When orthorhombic ZnAu₂AlF₇ (Imma) is calculated with r2SCAN meta-GGA, the total spin moment is 0.00 μB per formula unit.
We ran PBEsol+SOC on tetragonal FePd₆Ir (P4/mmm) (remark: another spin order may be lower) and found that its net magnetic moment is 3.87 μB per formula unit.